Task: estimate the r2SCAN meta-GGA result for η-Cu2In (space group P63/mmc).
Answer: cell volume (Z = 2) 89.48 Å³ and volume per atom 14.91 Å³

Task: estimate the Stillinger-Weber (force field) result for the mercury zinc sulfide HgZnS₂ (space group P3m1).
Answer: cell volume 89.26 Å³ and number of formula units Z 1

Task: estimate the DFT (PBE) result for TaHfC2 (space group P4/mmm).
Answer: unit cell volume 46.78 Å³, number of formula units Z 1 and volume per atom 11.69 Å³

Q: What does PET-OMAD-S (machine-learned potential) give for CaHfV2O8 (space group I-4m2)?
A: The unit cell volume (Z = 2) is 295.5 Å³.

Task: estimate the r²SCAN+D3(BJ) result for tellurobismuthite (Bi₂Te₃).
Answer: unit cell volume (hexagonal axes, 15 atoms) 524.4 Å³

Q: What does optB86b-vdW give for intermetallic Sc₅In (space group P6̄2m)?
A: The unit cell volume (6 atoms) is 139.0 Å³.

Q: What does HSE06 hybrid DFT give for the barium titanium oxide BaTi₄O₉ (space group Pmmn)?
A: The conventional cell volume is 346.4 Å³ and the number of atoms in the cell is 28.

Q: What does r2SCAN meta-GGA give for the hafnium nickel germanide Hf₄NiGe (space group I422)?
A: The unit-cell volume is 223.0 Å³ and the number of formula units Z is 2.

Task: estimate the PET-OMat-S (machine-learned potential) result for Sn₂CGe (space group R3m).
Answer: unit cell volume (hexagonal axes, Z = 6) 544.7 Å³

Task: estimate the DFT (PBE) result for the platinum germanide PtGe₂ (space group Pnnm).
Answer: unit cell volume 109.5 Å³ and number of atoms in the cell 6

Task: estimate the HSE06 hybrid DFT result for intermetallic Fe₂Co (space group Fd3̄m) (remark: doubtful).
Answer: volume of the conventional unit cell (Z = 8) 307.9 Å³

Task: estimate the r²SCAN+D4 result for the zinc platinum telluride ZnPt₂Te₂ (space group R3̄m).
Answer: volume of the conventional unit cell (hexagonal axes, 15 atoms) 307.3 Å³ and volume per atom 20.49 Å³

Q: What does MEAM (force field) give for CoCu (space group P2/m)?
A: The unit cell volume (Z = 3) is 69.71 Å³ and the volume per atom is 11.62 Å³.

Q: What does DFT (PBEsol) give for Al₇N₂P₃As₂ (space group Cm)?
A: The volume of the unit cell is 488.8 Å³ and the number of atoms in the cell is 28.

Task: estimate the optB88-vdW result for the lead zinc telluride PbZnTe₂ (space group Cm).
Answer: cell volume V 277.2 Å³, number of formula units Z 2 and volume per atom 34.65 Å³

Q: What does HSE06 hybrid DFT give for IrCo2PtAl4 (space group R-3m)?
A: The conventional cell volume (hexagonal axes, Z = 3) is 315.3 Å³.